DFT results

In4GaAlN6 (P3) by SevenNet-l3i5+D3(BJ) (machine-learned potential) => cell volume 168.3 Å³, number of formula units Z 1, volume per atom 14.02 Å³
NaBa2LaS4 (P2/m) by r²SCAN+rVV10 => conventional cell volume 230.1 Å³, number of atoms in the cell 8
NaO2F2 (C2/m) by r²SCAN => conventional cell volume 125.1 Å³, number of formula units Z 2, volume per atom 12.51 Å³
NaFe11O16 (Cm) by r²SCAN+U => unit cell volume 614.3 Å³, number of atoms in the cell 56
strontium tungstate (SrWO4) (P2/c) by PET-OMat-S+D3(BJ) (machine-learned potential) => unit cell volume (Z = 2) 172.2 Å³
bcc tin by CHGNet 0.3.0 (machine-learned potential) => unit cell volume (2 atoms) 55.59 Å³
AlAsS4 (P-42c) by r²SCAN => unit cell volume 318.8 Å³, number of atoms in the cell 12, volume per atom 26.57 Å³
ScGaSe2O6F2 (Pm) by GGA-PBEsol => volume of the unit cell 161.6 Å³, number of atoms in the cell 12
Li5InO4 (P2/m) by r²SCAN+rVV10 => conventional cell volume 90.31 Å³, number of formula units Z 1, volume per atom 9.031 Å³
Sb2As2OSe2S3 (P-1) by r²SCAN+D4 => conventional cell volume 492.4 Å³, number of atoms in the cell 20
Al3PAs2 (P3m1) by PBE+D2 => unit cell volume (Z = 1) 130.1 Å³
hilgardite-type Eu2B5O9Br by r²SCAN => cell volume V (Z = 4) 848.6 Å³
Ni5Ge (Cmmm) by HSE06 (remark: doubtful) => volume of the unit cell 135.1 Å³, number of formula units Z 2
Ge4SSe2Te (Pm) by r²SCAN+rVV10 => unit cell volume 193.7 Å³, number of atoms in the cell 8
Ir2BeSi (Fm-3m) by r²SCAN => conventional cell volume (16 atoms) 189.1 Å³
fcc titanium by SevenNet-l3i5 (machine-learned potential) => volume of the unit cell (4 atoms) 69.32 Å³